According to r²SCAN+rVV10, Sc6FeAs2 (P-62m) has a magnetic moment of 0.06 μB/atom.

According to r2SCAN, VAuGa (C2/m) has a principal component of the electric field gradient at the gallium site of -5.81 ×10²¹ V/m², an EFG asymmetry parameter η at the Ga site of 0.13, a magnitude of the Ga quadrupole coupling constant of 24.0 MHz and a maximum gallium nuclear quadrupole resonance (NQR) frequency of 12.0 MHz.

At the r²SCAN+rVV10 level, UMg2Tl2Se6 (C2/m, monoclinic) shows a Tl 6s orbital occupancy per atom of 1.9, an occupied Tl 6s band center relative to the valence band maximum of -4.01 eV, a Tl 6p orbital occupancy per atom of 1.0, a U 6d orbital occupancy per atom of 2.9, a U 5f orbital occupancy per atom of 2.8 and an occupied U 5f band center relative to the valence band maximum of -0.91 eV.

According to r²SCAN+U, Ba2CoO6H6 (P21/c, monoclinic) (remark: without LO-TO splitting) has a highest optical phonon frequency at Γ of 3711 cm⁻¹.

At the r2SCAN level, a (001) slab of Nb3InLiCl9 (P-1, triclinic) (In-terminated, with Cl beneath) shows a surface energy per unit area of 0.21 J/m^2.

According to r²SCAN+rVV10, PrKS2 (R-3m, rhombohedral) (temperature: 300 K) has a phonon frequency below which 50% of the heat is carried for a grain size of 100 nm of 76 cm⁻¹ and a phonon frequency below which 90% of the heat is carried for a grain size of 100 nm of 134 cm⁻¹.

At the r²SCAN+rVV10 level, ZnSb (P21/c, monoclinic) shows an electron mass 9° off the a-axis of 0.079 m0, an electron effective mass along [010] of 0.097 m0 and an electron effective mass m_e* at 9° from the (001) normal of 0.18 m0. Experiment gives ZnSb (Pbca) an electron mass of 0.15 m_e (density-of-states).

According to HSE06 + spin-orbit coupling, holes in SiS2 (P21/c, monoclinic) has a maximum PF/τ at 300 K of 20 ×10¹⁰ W/(m K² s), a maximum PF/τ at 600 K of 34 ×10¹⁰ W/(m K² s) and a maximum PF/τ at 900 K of 37 ×10¹⁰ W/(m K² s).

At the r²SCAN with HSE06 band edges level, a F_O center in Nb3Sc11O24 (P1, triclinic) (1a site (0.52, 0.74, 0.28), most favorable growth conditions for the defect) (remark: further charges may be stable) shows an E_form at the VBM (q = +1) of -3.42 eV.

At the r²SCAN+rVV10 level, NiTeSe (P3m1, trigonal) shows a Ni 3d orbital occupancy per atom of 8.7, a mean energy of the filled nickel 3d states measured from the Fermi level of -2.67 eV, a Te 5s orbital occupancy per atom of 1.9, a mean energy of the filled tellurium 5s states measured from the Fermi level of -11.87 eV, a Te 5p orbital occupancy per atom of 4.0 and a mean energy of the filled tellurium 5p states measured from the Fermi level of -3.81 eV.

At the r²SCAN+rVV10 level, the (001) surface of Er(OH)2Cl (P21/m) (ending in Cl over H, from the bulk band edges) (remark: 4f levels left out) shows a surface electron affinity of 2.45 eV.

At the PBEsol level, Ba2Mg3Al (R-3m) shows a room-temperature resistivity of 59.3 uOhm cm.

According to r2SCAN, La4OS4Cl2 (Cmc21, orthorhombic) has an average Bader volume of La of 20.3 Å3, an average Bader volume of O of 13.3 Å3, an average Bader volume of S of 28.6 Å3 and an average Bader volume of Cl of 28.9 Å3.

According to HSE06, Al3Ni5 (Cmmm, orthorhombic) (remark: doubtful: it includes the strain energy of another functional's geometry) has an E_f of -0.53 eV/atom.

According to r2SCAN, Si0.44Y0.42La0.14O0.93N0.52 glass (remark: a learned potential made the glass) has a formation energy E_f of -2.692 eV/atom.

According to r2SCAN, AgLa2 (I4/mmm, tetragonal) has a principal component of the electric field gradient at the lanthanum site of 2.19 ×10²¹ V/m², an EFG asymmetry parameter η at the La site of 0.00, a magnitude of the La quadrupole coupling constant of 10.9 MHz, a maximum lanthanum nuclear quadrupole resonance (NQR) frequency of 2.34 MHz, a principal component of the electric field gradient at the silver site of -3.98 ×10²¹ V/m² and an EFG asymmetry parameter η at the Ag site of 0.00.

At the r²SCAN+rVV10 shifted to the HSE06 gap level, Rb2H2TeSe (Pm, monoclinic) shows an optical absorption edge at 1 μm⁻¹ (direct transitions only) of 3.52 eV, a calculated excess of the optical onset over the energy gap of 0.02 eV, an optical absorption edge at 10 μm⁻¹ (direct transitions only) of 4.16 eV, a direct contribution to the absorption coefficient at 589 nm of 0.00 per μm and a η_max of an ideal 0.5 μm thick solar cell (direct transitions only) of 1.2 %.

At the r2SCAN level, RhCr4V5 (P4/mmm, tetragonal) shows a μ_0M_s of 0.11 T and a degree of spin polarisation at the Fermi energy of -70 %.

According to HSE06 + spin-orbit coupling, electron carriers in InBiO3 (R3c, rhombohedral) has a thermoelectric power (TEP) at 300 K with doping of 1e+18 per cubic centimetre of -623 μV K⁻¹, a thermoelectric power (TEP) at 300 K with doping of 1e+19 per cubic centimetre of -425 μV K⁻¹, a thermoelectric power (TEP) at 300 K with doping of 1e+20 per cubic centimetre of -234 μV K⁻¹ and a thermoelectric power (TEP) at 300 K with doping of 1e+21 per cubic centimetre of -91 μV K⁻¹.

At the r2SCAN level, AgAsTeO6 (P-31c) shows a Fröhlich polaron constant α of conduction electrons of 1.45, a polaron binding energy E_pol (electron) of 76 meV, an electron polaron mass of 0.46 m0, a hole polaron coupling constant (Froehlich alpha) of 3.43 and a h⁺ polaron binding energy of 190 meV.

At the r2SCAN level, TaYN2 (P63/mmc, hexagonal) shows an E_f of -1.64 eV/atom.

According to r²SCAN+rVV10, CuYFr2Br6 (Fm-3m, cubic) has a ΔE_hull of 27 meV per atom, a density of 5.49 g/cm³ and a DFT+SOC formation energy of -1.751 eV/atom.

At the r²SCAN+rVV10 level, AgLa2Sb (P4/mmm, tetragonal) shows a density of states at the Fermi level of 0.68 per eV per atom.

At the r²SCAN with HSE06 band edges level, Pt on Zn's site in Sr3ZnPtO6 (R-3c) shows a (-1/-2) defect level above the top of the valence band of 3.68 eV and a (-1/-2) defect level below the bottom of the conduction band of 0.72 eV.